Calculations on ScZr2TiN4 (space group P2/m) with DFT-r2SCAN yield a fraction of daylight transmitted by a 10-nm-thick film of 77 %, a spectral width of the hyperbolic regime of 0.00 eV and an avg. Im ε_inter for λ from 800 to 2500 nm of 12. With DFT-r2SCAN, we obtain for Sc4O5 (space group I4/m) a fraction of daylight transmitted by a 10-nm-thick film of 84 %, a spectral width of the hyperbolic regime of 0.00 eV and an avg. Im ε_inter for λ from 800 to 2500 nm of 5.9. With DFT-r2SCAN, we obtain for Mg2Ni2H5 (space group P4/mmm) a fraction of daylight transmitted by a 10-nm-thick film of 36 %, a spectral width of the hyperbolic regime of 0.09 eV and an avg. Im ε_inter for λ from 800 to 2500 nm of 9.0. Calculations on Hg2HfCl5 (space group P-1) with r2SCAN+rVV10 yield a fraction of daylight transmitted by a 10-nm-thick film of 90 %, a spectral width of the hyperbolic regime of 1.50 eV and an avg. Im ε_inter for λ from 800 to 2500 nm of 0.00. Calculations on trigonal BaNbTeO6 (space group P-31c) with DFT-r2SCAN yield a fraction of daylight transmitted by a 10-nm-thick film of 76 %, a spectral width of the hyperbolic regime of 0.57 eV and an avg. Im ε_inter for λ from 800 to 2500 nm of 0.03. Calculations on ZnC (space group P-3m1) with r2SCAN+rVV10 yield a fraction of daylight transmitted by a 10-nm-thick film of 56 %, a spectral width of the hyperbolic regime of 1.22 eV and an avg. Im ε_inter for λ from 800 to 2500 nm of 11. With DFT-r2SCAN, we obtain for hexagonal CaNb3S6 (space group P6_322) a fraction of daylight transmitted by a 10-nm-thick film of 44 %, a spectral width of the hyperbolic regime of 0.30 eV and an avg. Im ε_inter for λ from 800 to 2500 nm of 0.03. Calculations on SrPdInGa (space group R3m) with DFT-r2SCAN yield a fraction of daylight transmitted by a 10-nm-thick film of 46 %, a spectral width of the hyperbolic regime of 0.00 eV and an avg. Im ε_inter for λ from 800 to 2500 nm of 20.